Calculated properties

compound & symmetry & functional & result \\
\hline
SnFeW & F$\bar{4}$3m, No. 216 & r²SCAN & unit cell volume (Z = 4) 199.6 Å³; volume per atom 16.63 Å³ \\
IrAlCu2 & P4mm & r²SCAN & unit cell volume 50.54 Å³; number of atoms in the cell 4 \\
Ca$_3$MgC$_4$O$_{12}$ & P2$_1$, No. 4 & r²SCAN & unit cell volume 465.2 Å³; number of atoms in the cell 40; volume per atom 11.63 Å³ \\
LaAgIn3 & I4mm & r²SCAN+rVV10 & unit cell volume 251.7 Å³; number of formula units Z 2 \\
RuCo2GeSi2 & P4mm & MACE-MPA-0 (machine-learned potential) & unit cell volume (6 atoms) 70.26 Å³ \\
AlGaBAs$_3$ & Cm, No. 8 & HSE06 & unit cell volume 233.4 Å³; number of formula units Z 2; volume per atom 19.45 Å³ \\
copper(II) tantalate & P2$_1$/c, No. 14 & r²SCAN+U & unit cell volume 205.9 Å³; number of atoms in the cell 18 \\
HgCa$_2$N$_2$ & I4/mmm, No. 139 & r²SCAN+rVV10 & unit cell volume (Z = 2) 168.8 Å³ \\
zinc telluride & - & GGA-PBE & unit cell volume (Z = 4) 236.0 Å³ \\
Pt$_3$Ba$_2$Ge$_3$ & P6$_3$/mcm, No. 193 & r²SCAN+rVV10 & unit cell volume (Z = 2) 426.4 Å³ \\
Ga$_2$InLu & P4/mmm, No. 123 & GGA-PBE & unit cell volume (Z = 1) 82.88 Å³; volume per atom 20.72 Å³ \\
PdV$_2$ & Fd$\bar{3}$m, No. 227 & SCAN+rVV10 & unit cell volume (24 atoms) 322.6 Å³ \\
CdFeO4 & P2/c & r²SCAN & unit cell volume 135.1 Å³; number of formula units Z 2 \\
Ni$_4$PtPd$_2$Fe & Pmmm, No. 47 & MACE-MPA-0 (machine-learned potential) & unit cell volume 103.3 Å³; number of atoms in the cell 8 \\
tellurium(VI) oxide & Fd$\bar{3}$m, No. 227 & r²SCAN & unit cell volume 1000 Å³; number of formula units Z 16 \\
AlPtY & P$\bar{6}$2m, No. 189 & r²SCAN & unit cell volume 176.8 Å³; number of formula units Z 3 \\
alpha-sodium vanadium trioxide & C2/c, No. 15 & MACE-MPA-0 (machine-learned potential) & unit cell volume (Z = 8) 612.2 Å³; volume per atom 15.31 Å³ \\
TaNbTe4 & P-6m2 & rev-vdW-DF2 & unit cell volume 161.3 Å³; number of atoms in the cell 6 \\
NaCs$_2$NF$_6$ & Fm$\bar{3}$m, No. 225 & CHGNet 0.3.0 (machine-learned potential) & unit cell volume 622.6 Å³; number of atoms in the cell 40 \\
HfSc$_5$N$_4$ & C2/m, No. 12 & GGA-PBEsol & unit cell volume 273.4 Å³; number of formula units Z 2; volume per atom 13.67 Å³ \\
Al$_6$WTi & C2/m, No. 12 & MACE-MPA-0 (machine-learned potential) & unit cell volume 238.3 Å³; number of atoms in the cell 16 \\
2H-WSSe & - & GFN1-xTB (tight binding) & unit cell volume (6 atoms) 106.6 Å³ \\
Al$_3$Ni$_3$MoTi & R3m, No. 160 & PET-OMat-S (machine-learned potential) & unit cell volume (hexagonal axes) 322.4 Å³; number of formula units Z 3 \\
hexagonal molybdenum monophosphide & - & GGA-PBEsol & unit cell volume 28.33 Å³; number of formula units Z 1 \\